Computed values

Q: What does r2SCAN+rVV10, harmonic give for monoclinic Rb<sub>4</sub>Hf<sub>2</sub>(O<sub>2</sub>)F<sub>10</sub> (space group C2/m) (element: O)?
A: The r2SCAN wavenumber of the lowest Γ-point optical phonon (negative when imaginary) is 43 cm-1, the highest Γ-point phonon frequency without LO-TO splitting (r2SCAN) is 880 cm-1, the lowest cell-doubling phonon frequency (r2SCAN, negative if imaginary) is 32 cm-1, the frequency of the most unstable phonon mode from r2SCAN (negative, or 0 if all modes are stable) is 0 cm-1, the r²SCAN maximum phonon frequency ω<sub>max</sub> is 880 cm-1 and the r²SCAN mean phonon frequency is 248 cm-1.

Q: What does r2SCAN, harmonic give for CaCu4P2 (space group P21/c)?
A: The r2SCAN wavenumber of the lowest Γ-point optical phonon (negative when imaginary) is 73 cm-1, the highest Γ-point phonon frequency without LO-TO splitting (r2SCAN) is 329 cm-1, the lowest cell-doubling phonon frequency (r2SCAN, negative if imaginary) is 25 cm-1, the frequency of the most unstable phonon mode from r2SCAN (negative, or 0 if all modes are stable) is 0 cm-1, the r²SCAN maximum phonon frequency ω<sub>max</sub> is 347 cm-1 and the r²SCAN mean phonon frequency is 179 cm-1.

Q: What does r2SCAN, harmonic give for rhombohedral LuAl(BO<sub>3</sub>)<sub>2</sub> (space group R-3)?
A: The r2SCAN wavenumber of the lowest Γ-point optical phonon (negative when imaginary) is 141 cm-1, the highest Γ-point phonon frequency without LO-TO splitting (r2SCAN) is 1261 cm-1, the lowest cell-doubling phonon frequency (r2SCAN, negative if imaginary) is 73 cm-1, the frequency of the most unstable phonon mode from r2SCAN (negative, or 0 if all modes are stable) is 0 cm-1, the r²SCAN maximum phonon frequency ω<sub>max</sub> is 1412 cm-1 and the r²SCAN mean phonon frequency is 559 cm-1.